First-principles data

[r2SCAN meta-GGA] Li4SnC4 (P-3m1): net magnetic moment = 0.00 μB/formula unit